Cs2CeI6 (Fm-3m) by r2SCAN => total spin moment per formula unit 0.00 μB
CuGeI3 (P21/m) by r2SCAN+rVV10 => total magnetic moment per formula unit 0.00 μB
ScCuO (P4/nmm) by r2SCAN => total moment μ_tot 0.00 μB per formula unit
IrCo2Mn (I-4m2) by r2SCAN (remark: the magnetic order is undecided) => magnetic moment per formula unit 0.47 μB
ScFeSr2O5 (Cmc2_1) by r2SCAN+U => magnetic moment per formula unit 0.00 μB
Au2Pt3Mg3B (P-62m) by revTPSS => net magnetic moment 0.00 μB per formula unit
SnCu6O8 (Fm-3m) by r2SCAN+U => magnetic moment 0.00 μB per formula unit
Li4BaAs2 (R-3m) by r2SCAN => total magnetic moment per formula unit 0.00 μB
Ti3Tc3BP2 (P-62m) by r2SCAN => net magnetic moment 0.00 μB per formula unit
ZnNi3O4 (Pm-3m) by HSE06 (remark: not the ground state) => net moment per formula unit 6.0 μB
AlGeSe (R-3m) by r2SCAN+rVV10 => net magnetic moment 0.00 μB/formula unit
Cd8CuAg15Si8S32 (P1) by r2SCANh => magnetic moment 0.00 μB/formula unit
Co4Mn2SiSb (R-3m) by LDA (remark: another spin order may be lower) => net magnetic moment 9.84 μB/formula unit
RuLi4O4 (C2/m) by r2SCAN => total spin moment 0.00 μB/formula unit
Pt2KB2H (P4/mmm) by r2SCAN => total spin moment 0.00 μB per formula unit
GaBiTe (R-3m) by r2SCAN+rVV10 => total spin moment 0.00 μB per formula unit
SnPuK2Br8 (P2/m) by r2SCAN+U => magnetic moment 0.00 μB per formula unit
InKTe2 (I4/mcm) by r2SCANh => total spin moment 0.00 μB per formula unit
Ag5Ba (P6/mmm) by r2SCAN+rVV10 => total magnetic moment 0.00 μB per formula unit
Th3P4-type Nd3Te4 by r2SCANh (remark: 4f moments left out) => total magnetic moment per formula unit 0.37 μB
LaTlO2 (P-3m1) by r2SCAN => total magnetic moment 0.00 μB per formula unit
NaCl-type ThGe by r2SCAN+rVV10 => net magnetic moment 0.00 μB per formula unit
PbI2 (P6_3/mmc) by r2SCAN+rVV10 => magnetic moment per formula unit 0.00 μB
Cu2Se3O10 (P1) by r2SCAN+U+rVV10 => total spin moment 0.00 μB per formula unit
CoRh8 (I4/mmm) by HISS (remark: not the ground state) => total magnetic moment per formula unit 8.02 μB
GdNaSe2 (R-3m) by PBEsol (remark: other calculations of this phase find no net moment) => magnetic moment 7.0 μB/formula unit
SnCuCo2 (I4/mmm) by r2SCAN => total moment μ_tot 0.00 μB per formula unit
CsNpO4 (P4/mmm) by PBE => magnetic moment 0.00 μB/formula unit
PbGaFe (F-43m) by r2SCAN-L (remark: not the ground state) => net moment per formula unit 2.13 μB
NiAg2O2 (R-3m) by PBE (remark: other calculations of this phase find no net moment) => total magnetic moment 0.67 μB per formula unit
TiPoO4 (Cc) by r2SCANh => total magnetic moment per formula unit 0.00 μB
Os2CaO6 (Pnma) by r2SCAN => magnetic moment 0.00 μB per formula unit